DFT results

r2SCAN predicts that A15 HgTi₃ (Pm3̄n, No. 223) has a square root of the Fermi-surface average of v_F² of 1.94 10⁵ m/s, a plasma frequency ωp along a of 2.27 eV, a b-axis plasma frequency of 2.27 eV and a c-axis plasma frequency of 2.27 eV.
r2SCAN predicts that Hf₄CN₃ (P4/mmm, No. 123) has a square root of the Fermi-surface average of v_F² of 9.47 10⁵ m/s, a plasma frequency ωp along a of 7.59 eV, a b-axis plasma frequency of 7.59 eV and a c-axis plasma frequency of 6.57 eV.
r2SCAN predicts that the La-Pd-Ga compound LaPdGa₆ (P4/mmm, No. 123) has a square root of the Fermi-surface average of v_F² of 7.56 10⁵ m/s, a plasma frequency ωp along a of 5.25 eV, a b-axis plasma frequency of 5.25 eV and a c-axis plasma frequency of 3.45 eV.
r2SCAN predicts that Ta₂CN (P6₃/mmc, No. 194) has a square root of the Fermi-surface average of v_F² of 4.80 10⁵ m/s, a plasma frequency ωp along a of 4.46 eV, a b-axis plasma frequency of 4.46 eV and a c-axis plasma frequency of 4.96 eV.
r2SCAN gives Ti₂SiC MAX phase a square root of the Fermi-surface average of v_F² of 5.36 10⁵ m/s, a plasma frequency ωp along a of 4.90 eV, a b-axis plasma frequency of 4.90 eV and a c-axis plasma frequency of 4.52 eV.
r2SCAN predicts that Ge₂Sb₂Te₃ (R3̄m, No. 166) has a square root of the Fermi-surface average of v_F² of 7.16 10⁵ m/s, a plasma frequency ωp along a of 5.50 eV, a b-axis plasma frequency of 5.50 eV and a c-axis plasma frequency of 5.58 eV.
r2SCAN predicts that the nickel titanium telluride NiTiTe₃ (R3̄, No. 148) has a square root of the Fermi-surface average of v_F² of 2.57 10⁵ m/s, a plasma frequency ωp along a of 1.49 eV, a b-axis plasma frequency of 1.49 eV and a c-axis plasma frequency of 1.75 eV.
r2SCAN gives the Ta-W-Os compound Ta₂WOs (Fm3̄m, No. 225) a square root of the Fermi-surface average of v_F² of 6.19 10⁵ m/s.
r2SCAN gives A15 IrNb₃ a square root of the Fermi-surface average of v_F² of 4.55 10⁵ m/s, a plasma frequency ωp along a of 4.15 eV, a b-axis plasma frequency of 4.15 eV and a c-axis plasma frequency of 4.15 eV.
r2SCAN predicts that the scandium hafnium nitride Sc₃HfN₄ (C2/m, No. 12) has a square root of the Fermi-surface average of v_F² of 8.10 10⁵ m/s, a plasma frequency ωp along a of 4.93 eV, a b-axis plasma frequency of 4.98 eV and a c-axis plasma frequency of 4.42 eV.
r2SCAN gives the Li-Mg-Al compound Li₆MgAl₂ (Pnnm, No. 58) a square root of the Fermi-surface average of v_F² of 6.68 10⁵ m/s, a plasma frequency ωp along a of 4.60 eV, a b-axis plasma frequency of 4.16 eV and a c-axis plasma frequency of 5.79 eV.
r2SCAN predicts that the Sc-Pd-Ga compound Sc₂Pd₃Ga (P3̄m1, No. 164) has a square root of the Fermi-surface average of v_F² of 5.14 10⁵ m/s, a plasma frequency ωp along a of 4.61 eV, a b-axis plasma frequency of 4.61 eV and a c-axis plasma frequency of 5.01 eV.
r2SCAN predicts that the strontium niobium oxide SrNbO₃ (Pnma, No. 62) has a square root of the Fermi-surface average of v_F² of 6.67 10⁵ m/s.
r2SCAN predicts that TiGa3 (I4/mmm) has a square root of the Fermi-surface average of v_F² of 6.46 10⁵ m/s, a plasma frequency ωp along a of 4.72 eV, a b-axis plasma frequency of 4.72 eV and a c-axis plasma frequency of 3.07 eV.
r2SCAN gives the Cu-Ag-Zn compound CuAg₂Zn₃ (P3̄m1, No. 164) a square root of the Fermi-surface average of v_F² of 13.51 10⁵ m/s.